Calculated properties

Compound	Space group	Functional	Result
La4As2P	Cmcm	r²SCAN+rVV10	La 5d contribution to N(E_F) in states per eV per La atom 0.73; La 4f contribution to N(E_F) in states per eV per La atom 0.072; As 4s contribution to N(E_F) in states per eV per As atom 0.003; As 4p contribution to N(E_F) in states per eV per As atom 0.058; P 3p contribution to N(E_F) in states per eV per P atom 0.057
Cs4Bi2CdCl12	R-3m	r²SCAN+rVV10	m*_DOS (electrons) 1.3 m_e; CB effective density of states at 300 K 3.7e+19 cm⁻³; energy offset of the second conduction band from the first 0.64 eV; hole effective mass m_h* 1.4 m_e; density of states effective mass of holes 4.1 m_e; effective density of states in the valence band at 300 K 2.1e+20 cm⁻³